Q: What does PBEsol give for HfTa$_5$N$_6$ (space group P-6m2)?
A: The volume of the conventional unit cell is 126.9 Å³ and the number of atoms in the cell is 12.

Q: What does r2SCAN give for Heusler HfCu$_2$Al (space group Fm-3m)?
A: The volume of the conventional unit cell (Z = 4) is 233.8 Å³.

Q: What does LDA give for Ag$_6$AlAs (space group Pmm2)?
A: The volume of the conventional unit cell is 129.1 Å³, the number of atoms in the cell is 8 and the volume per atom is 16.14 Å³.

Task: estimate the HSE06+D3 result for IF5 (space group Cmc21) (remark: doubtful: two programs disagree under rev-vdW-DF2).
Answer: volume of the conventional unit cell (24 atoms) 407.5 Å³ and volume per atom 16.98 Å³

Q: What does PBEsol give for Mo$_2$BC (space group Amm2)?
A: The volume of the conventional unit cell is 79.14 Å³, the number of formula units Z is 2 and the volume per atom is 9.893 Å³.

Q: What does PET-OMat-S+D3(BJ) (machine-learned potential) give for ordered Ga$_{0.25}$Al$_{0.75}$N (space group Cm)?
A: The volume of the conventional unit cell (32 atoms) is 341.7 Å³.

Task: estimate the PET-OMat-S (machine-learned potential) result for Sn$_6$CSe$_2$ (space group C2/m).
Answer: volume of the conventional unit cell (Z = 2) 460.1 Å³

Task: estimate the LDA result for Zn$_2$PI (space group P3m1).
Answer: volume of the conventional unit cell (4 atoms) 96.81 Å³

Task: estimate the PBEsol result for delafossite AgInO2 (space group R-3m).
Answer: volume of the conventional unit cell (hexagonal axes, 12 atoms) 175.6 Å³ and volume per atom 14.63 Å³

Task: estimate the r2SCAN result for ScHf$_3$Ga$_{12}$ (space group P4mm).
Answer: volume of the conventional unit cell 268.3 Å³ and number of atoms in the cell 16

Task: estimate the r2SCAN result for ordered W$_{0.5}$Mo$_{1.5}$B (space group Fmm2).
Answer: volume of the conventional unit cell (24 atoms) 292.1 Å³

Task: estimate the r²SCAN+rVV10 result for CsDy$_2$Cl$_7$ (space group Pnma).
Answer: volume of the conventional unit cell 1136 Å³ and number of atoms in the cell 40